DFT results

compound & space group & system & functional & remark & Seebeck coefficient at 300 K and a carrier concentration of 1e+18 cm⁻³ [μV K⁻¹] & Seebeck coefficient at 300 K and a carrier concentration of 1e+19 cm⁻³ [μV K⁻¹] & Seebeck coefficient at 300 K and a carrier concentration of 1e+20 cm⁻³ [μV K⁻¹] & Seebeck coefficient at 300 K and a carrier concentration of 1e+21 cm⁻³ [μV K⁻¹] \\
\hline
ZrNI & #166 & electrons in the conduction band & r2SCAN with spin–orbit coupling & The undoped crystal's own electrons and holes change the coefficient by 10 μV/K or more up to 10¹⁸ per cm³ at 600 K and up to 10¹⁹ at 900 K, and the second set's often at heavier doping and lower temperature too. Those values hang on the gap, and on giving electrons and holes the same relaxation time. r2SCAN usually makes a gap too narrow. HSE06 gives these bands a gap of 1.07 eV & -582 & -383 & -186 & -32 \\
ferroelectric LiTaO3 & R3c & electrons & HSE06 with spin–orbit coupling & - & -648 & -451 & -268 & -126 \\
Ru$_{2}$HfSi & #225 & electrons in the conduction band & r2SCAN with spin–orbit coupling & The undoped crystal's own electrons and holes change the coefficient by 10 μV/K or more up to 10¹⁸ per cm³ at 300 K, up to 10¹⁹ at 600 K and up to 10²⁰ at 900 K, and the second set's often at heavier doping and lower temperature too. Those values, of which some even have their sign reversed, hang on the gap, and on giving electrons and holes the same relaxation time. HSE06 gives these bands a gap of 0.80 eV & -616 & -461 & -268 & -100 \\
Mg$_{2}$HgZnS$_{4}$ & #121 & free holes & r2SCAN with spin–orbit coupling & - & 617 & 421 & 236 & 96 \\